DFT-r2SCAN gives V2CoRhGe2 [Pm] an electron occupation of the 4s subshell per germanium atom of 1.4, an occupied Ge 4s band center relative to the valence band maximum of -8.96 eV, an electron occupation of the 4p subshell per germanium atom of 3.1 and an occupied Ge 4p band center relative to the valence band maximum of -3.06 eV. r2SCAN+rVV10 gives alpha-technetium trichloride an electron occupation of the 4d subshell per technetium atom of 5.4, an occupied Tc 4d band center relative to the valence band maximum of -3.23 eV, an electron occupation of the 3p subshell per chlorine atom of 5.3 and an occupied Cl 3p band center relative to the valence band maximum of -3.07 eV. DFT-r2SCAN gives NiAsTe [Pmn21] an electron occupation of the 5s subshell per tellurium atom of 1.9, an occupied Te 5s band center relative to the Fermi level of -12.13 eV, an electron occupation of the 5p subshell per tellurium atom of 4.1 and an occupied Te 5p band center relative to the Fermi level of -4.10 eV. DFT-r2SCAN predicts that UCoGe [P63/mmc] has an electron occupation of the 6d subshell per uranium atom of 2.9, an occupied U 6d band center relative to the Fermi level of -2.92 eV, an electron occupation of the 5f subshell per uranium atom of 2.9, an occupied U 5f band center relative to the Fermi level of -0.79 eV, an electron occupation of the 3d subshell per cobalt atom of 7.7 and an occupied Co 3d band center relative to the Fermi level of -2.14 eV. DFT-r2SCAN predicts that Hf3RhO [Cmcm] has an electron occupation of the 5d subshell per hafnium atom of 2.8, an occupied Hf 5d band center relative to the Fermi level of -2.52 eV, an electron occupation of the 4d subshell per rhodium atom of 8.2, an occupied Rh 4d band center relative to the Fermi level of -3.41 eV, an electron occupation of the 2p subshell per oxygen atom of 4.8 and an occupied O 2p band center relative to the Fermi level of -7.49 eV. DFT-r2SCAN predicts that La2MnNiSi4 [Amm2] has an electron occupation of the 3d subshell per nickel atom of 8.9, an occupied Ni 3d band center relative to the Fermi level of -1.98 eV, an electron occupation of the 3p subshell per silicon atom of 2.9 and an occupied Si 3p band center relative to the Fermi level of -3.42 eV. DFT-r2SCAN gives BaZrNb2O8 [P-3m1] an electron occupation of the 5p subshell per barium atom of 6.0, an occupied Ba 5p band center relative to the valence band maximum of -10.27 eV, an electron occupation of the 4d subshell per zirconium atom of 1.7, an occupied Zr 4d band center relative to the valence band maximum of -2.91 eV, an electron occupation of the 4d subshell per niobium atom of 2.7 and an occupied Nb 4d band center relative to the valence band maximum of -2.66 eV. DFT-r2SCAN predicts that MgZn2MnS4 [I-42m] has an electron occupation of the 3d subshell per zinc atom of 10, an occupied Zn 3d band center relative to the valence band maximum of -6.29 eV, an electron occupation of the 3d subshell per manganese atom of 5.3, an occupied Mn 3d band center relative to the valence band maximum of -2.25 eV, an electron occupation of the 3p subshell per sulfur atom of 5.3 and an occupied S 3p band center relative to the valence band maximum of -2.64 eV. DFT-r2SCAN predicts that SrMgAuZn2 [Imm2] has an electron occupation of the 5d subshell per gold atom of 9.8, an occupied Au 5d band center relative to the Fermi level of -4.94 eV, an electron occupation of the 3d subshell per zinc atom of 10 and an occupied Zn 3d band center relative to the Fermi level of -7.41 eV. r2SCAN+U predicts that Cu2V3Sb(PO4)6 [P1] has an electron occupation of the 5p subshell per antimony atom of 1.1, an occupied Sb 5p band center relative to the Fermi level of -9.06 eV, an electron occupation of the 3p subshell per phosphorus atom of 1.0, an occupied P 3p band center relative to the Fermi level of -7.08 eV, an electron occupation of the 2p subshell per oxygen atom of 5.0 and an occupied O 2p band center relative to the Fermi level of -4.88 eV. DFT-r2SCAN gives Pd5Bi3 [Cmcm] an electron occupation of the 4d subshell per palladium atom of 9.4, an occupied Pd 4d band center relative to the Fermi level of -2.72 eV, an electron occupation of the 6s subshell per bismuth atom of 1.8, an occupied Bi 6s band center relative to the Fermi level of -10.94 eV, an electron occupation of the 6p subshell per bismuth atom of 3.0 and an occupied Bi 6p band center relative to the Fermi level of -3.74 eV. DFT-r2SCAN gives HfCuGa [P-6m2] an electron occupation of the 4p subshell per gallium atom of 2.7 and an occupied Ga 4p band center relative to the Fermi level of -2.93 eV. DFT-r2SCAN gives Ti3Nb2Si4 [P21/c] an electron occupation of the 3d subshell per titanium atom of 3.1, an occupied Ti 3d band center relative to the Fermi level of -2.04 eV, an electron occupation of the 4d subshell per niobium atom of 4.4, an occupied Nb 4d band center relative to the Fermi level of -2.60 eV, an electron occupation of the 3p subshell per silicon atom of 2.9 and an occupied Si 3p band center relative to the Fermi level of -3.64 eV. DFT-r2SCAN predicts that Zr2PdCu [Amm2] has an electron occupation of the 4d subshell per zirconium atom of 3.0, an occupied Zr 4d band center relative to the Fermi level of -2.09 eV, an electron occupation of the 4d subshell per palladium atom of 9.1, an occupied Pd 4d band center relative to the Fermi level of -4.16 eV, an electron occupation of the 3d subshell per copper atom of 9.6 and an occupied Cu 3d band center relative to the Fermi level of -3.54 eV. r2SCAN+U predicts that MgCoFe2Ti3(PO4)6 [P1] has an electron occupation of the 3d subshell per cobalt atom of 7.2, an occupied Co 3d band center relative to the valence band maximum of -3.99 eV, an electron occupation of the 3d subshell per iron atom of 6.2, an occupied Fe 3d band center relative to the valence band maximum of -4.65 eV, an electron occupation of the 3d subshell per titanium atom of 2.0 and an occupied Ti 3d band center relative to the valence band maximum of -4.64 eV. DFT-r2SCAN predicts that LiGdP4O12 (lithium gadolinium tetraphosphate) [C2/c] has an electron occupation of the 2p subshell per oxygen atom of 5.0 and an occupied O 2p band center relative to the valence band maximum of -2.54 eV. r2SCAN+rVV10 gives AgHgCdCl5 [C2/c] an electron occupation of the 4d subshell per silver atom of 9.9, an occupied Ag 4d band center relative to the valence band maximum of -1.68 eV, an electron occupation of the 5d subshell per mercury atom of 9.9, an occupied Hg 5d band center relative to the valence band maximum of -5.92 eV, an electron occupation of the 4d subshell per cadmium atom of 10 and an occupied Cd 4d band center relative to the valence band maximum of -7.36 eV. r2SCAN+U+rVV10 predicts that Na3MnBr6 [C2/c] has an electron occupation of the 3d subshell per manganese atom of 5.1, an occupied Mn 3d band center relative to the valence band maximum of -3.93 eV, an electron occupation of the 4p subshell per bromine atom of 5.6 and an occupied Br 4p band center relative to the valence band maximum of -1.72 eV. DFT-r2SCAN predicts that La2PdGa12 [P4/nbm] has an electron occupation of the 4s subshell per gallium atom of 1.0, an occupied Ga 4s band center relative to the Fermi level of -6.63 eV, an electron occupation of the 4p subshell per gallium atom of 2.0 and an occupied Ga 4p band center relative to the Fermi level of -3.59 eV. r2SCAN+rVV10 predicts that Tl2CeSe3 [C2/m] has an electron occupation of the 4p subshell per selenium atom of 4.4 and an occupied Se 4p band center relative to the valence band maximum of -1.96 eV. DFT-r2SCAN gives Sc3Zr3PdTe2 [P-62m] an electron occupation of the 5s subshell per tellurium atom of 1.6, an occupied Te 5s band center relative to the Fermi level of -13.05 eV, an electron occupation of the 5p subshell per tellurium atom of 4.3 and an occupied Te 5p band center relative to the Fermi level of -4.99 eV. DFT-r2SCAN gives Ca2Rh12Ge7 [P-6] an electron occupation of the 4d subshell per rhodium atom of 8.4, an occupied Rh 4d band center relative to the Fermi level of -2.60 eV, an electron occupation of the 4s subshell per germanium atom of 1.4, an occupied Ge 4s band center relative to the Fermi level of -9.51 eV, an electron occupation of the 4p subshell per germanium atom of 2.8 and an occupied Ge 4p band center relative to the Fermi level of -3.97 eV. DFT-r2SCAN predicts that Hf3Pt3Sb4 [I-43d] has an electron occupation of the 5p subshell per antimony atom of 3.6 and an occupied Sb 5p band center relative to the valence band maximum of -3.42 eV. DFT-r2SCAN gives PdPtZn [Cmmm] an electron occupation of the 4d subshell per palladium atom of 9.4, an occupied Pd 4d band center relative to the Fermi level of -2.78 eV, an electron occupation of the 5d subshell per platinum atom of 9.2, an occupied Pt 5d band center relative to the Fermi level of -2.90 eV, an electron occupation of the 3d subshell per zinc atom of 10 and an occupied Zn 3d band center relative to the Fermi level of -7.20 eV. DFT-r2SCAN gives Pt3Ge4 [R-3m] an electron occupation of the 5d subshell per platinum atom of 8.9, an occupied Pt 5d band center relative to the Fermi level of -4.19 eV, an electron occupation of the 4s subshell per germanium atom of 1.5, an occupied Ge 4s band center relative to the Fermi level of -8.83 eV, an electron occupation of the 4p subshell per germanium atom of 2.6 and an occupied Ge 4p band center relative to the Fermi level of -4.25 eV. DFT-r2SCAN predicts that Ca5Ga2Sn5 [C2/m] has an electron occupation of the 4s subshell per gallium atom of 1.3, an occupied Ga 4s band center relative to the Fermi level of -6.69 eV, an electron occupation of the 4p subshell per gallium atom of 2.4, an occupied Ga 4p band center relative to the Fermi level of -3.23 eV, an electron occupation of the 5s subshell per tin atom of 1.6 and an occupied Sn 5s band center relative to the Fermi level of -7.15 eV. DFT-r2SCAN gives Ca3IrN3 [Cmcm] an electron occupation of the 5d subshell per iridium atom of 7.2, an occupied Ir 5d band center relative to the Fermi level of -4.37 eV, an electron occupation of the 2p subshell per nitrogen atom of 4.5 and an occupied N 2p band center relative to the Fermi level of -3.89 eV. DFT-r2SCAN predicts that GdAu2O4 [C2/c] has an electron occupation of the 5d subshell per gadolinium atom of 1.1, an occupied Gd 5d band center relative to the valence band maximum of -4.54 eV, an electron occupation of the 4f subshell per gadolinium atom of 7.1, an occupied Gd 4f band center relative to the valence band maximum of -4.12 eV, an electron occupation of the 5d subshell per gold atom of 9.0 and an occupied Au 5d band center relative to the valence band maximum of -4.57 eV. DFT-r2SCAN gives MgCoRhSn [F-43m] an electron occupation of the 5p subshell per tin atom of 3.2 and an occupied Sn 5p band center relative to the Fermi level of -3.90 eV. r2SCAN+rVV10 predicts that NiSe4 [P21/c] has an electron occupation of the 3d subshell per nickel atom of 8.6, an occupied Ni 3d band center relative to the Fermi level of -2.59 eV, an electron occupation of the 4p subshell per selenium atom of 4.2 and an occupied Se 4p band center relative to the Fermi level of -3.44 eV. DFT-r2SCAN predicts that Y3HfFe8 [R3m] has an electron occupation of the 4d subshell per yttrium atom of 2.4, an occupied Y 4d band center relative to the Fermi level of -1.80 eV, an electron occupation of the 5d subshell per hafnium atom of 3.0, an occupied Hf 5d band center relative to the Fermi level of -1.86 eV, an electron occupation of the 3d subshell per iron atom of 6.8 and an occupied Fe 3d band center relative to the Fermi level of -2.05 eV. DFT-r2SCAN gives Sr2CuO2(CO3) [I4/m] an electron occupation of the 3d subshell per copper atom of 9.3, an occupied Cu 3d band center relative to the valence band maximum of -2.55 eV, an electron occupation of the 2p subshell per carbon atom of 1.4, an occupied C 2p band center relative to the valence band maximum of -7.84 eV, an electron occupation of the 2p subshell per oxygen atom of 5.0 and an occupied O 2p band center relative to the valence band maximum of -4.07 eV.